DFT results

Calculations on HfRhPdPt in Pmmm with r²SCAN yield a mean interband ε″ (800–2500 nm) of 22.

With r²SCAN, we obtain for Ag5Sb in P-62m a mean interband ε″ (800–2500 nm) of 24.